DFT results

When FrHg2F7 (space group Cmmm) is calculated with r2SCAN+rVV10, the E$_f$ is -1.66 eV atom⁻¹.
We ran r2SCAN on MgHgSnS4 (space group Imma) and found that its E$_f$ is -0.76 eV atom⁻¹.
When C34H24Se2 (space group C2/c) is calculated with r2SCAN+D4, the average volume per atom is 9.9 Å^3/atom.
When Ti$_3$PdPt$_2$In$_2$Al (space group Amm2, no. 38) is calculated with r2SCAN, the density of states at the Fermi energy is 0.20 per eV per atom.
When Y$_3$FeGa$_3$Ge$_2$ (space group P$\bar{6}$2m, no. 189) is calculated with r2SCAN, the density of states at the Fermi energy is 0.18 per eV per atom.
We ran r2SCAN on Sr$_4$Cu$_3$Mn$_2$O$_4$S$_4$(0 1 1) (space group Ibam, no. 72) (top layer half a plane of Mn, then S) and found that its average surface formation energy is 0.86 J/m2 and its directionally averaged mean tensile surface stress f is -0.1 N/m.
When Cd$_2$HgS$_2$Te (space group Imm2, no. 44) (biaxially strained by +3% in the (010) plane, cell otherwise fixed) is calculated with PBEsol, the min. optical phonon freq. at Γ (imag. as negative) is 32.80 1/cm.
When Sc$_4$Rh$_7$Ge$_6$ (space group Im$\bar{3}$m, no. 229) is calculated with r2SCAN, the average volume per atom is 15.8 Å^3/atom.
When P on In's site in wurtzite InP (space group P63mc) is calculated with r2SCAN+rVV10 with HSE06 band edges, the no. of unpaired e⁻ (charge +2) is 0.00, the no. of unpaired e⁻ (charge +1) is 1 and the no. of unpaired e⁻ (charge 0) is 0.00.
When TiTa$_2$Te$_4$ (space group C2/m, no. 12) is calculated with r2SCAN, the partial DOS of Ti 3d states at E$_F$ per eV and Ti atom is 0.60, the partial DOS of Ta 5d states at E$_F$ per eV and Ta atom is 0.68, the partial DOS of Te 5s states at E$_F$ per eV and Te atom is 0.005 and the partial DOS of Te 5p states at E$_F$ per eV and Te atom is 0.14.
When NbPt (space group P4/mmm, no. 123) is calculated with HISS, the mean density of states in a window of roughly ±0.4 eV centred on E$_F$ is 0.407 states/eV per atom.
We ran r2SCAN+rVV10 on Cs$_3$UNp$_2$Se$_6$ (space group C2/m, no. 12) and found that its hole eff. mass (a direction) is 1.4 m_0 and its hole effective mass along the b axis is 6.0 m_0.